Computed values

1. RbHgBiCl6 [P312]: MACE-MPA-0 (machine-learned potential) bulk modulus 11 GPa
2. In4GeS4 [Pa-3]: r2SCAN (remark: without LO-TO splitting) highest zone-center phonon 328 cm⁻¹
3. YRhZn4 [F-43m], Hf_Y defect, substitution level 1/4: r2SCAN calculated gap between filled and empty levels 0.000 eV
4. Rb2YbMgSb2 [P-4m2]: r²SCAN+rVV10 electron effective mass 0.35 electron masses
5. CoIr4(1 0 1) surface [I4/m], terminated by half a plane of Co over Ir: r2SCAN surface energy 2.91 J/m²
6. Ti2O3 [Cm]: r²SCAN+U largest spin moment within a sphere 0.66 μB
7. C14H17ClN2 [P-1]: r²SCAN+rVV10 elastic constant (C24) 2.5 GPa, elastic constant (C25) 0.7 GPa, elastic constant (C26) 2.4 GPa, elastic constant (C34) 2.1 GPa, elastic constant (C35) -2.4 GPa, elastic constant (C36) -1.5 GPa
8. TaVW(1 0 0) surface [Imma]: r2SCAN surface energy 3.42 J/m²
9. AgP3Se6 [C2]: r²SCAN+rVV10 elastic constant (C46) 1.2 GPa
10. AlScIn2N4 [P2/m]: HSE06 calculated smallest direct gap 2.522 eV
11. La12Rh6Bi [Im-3]: r2SCAN calculated band gap 0.00 eV
12. Ba2GaNbO6 [Fm-3m]: r2SCAN distance to the next valence band 0.00 eV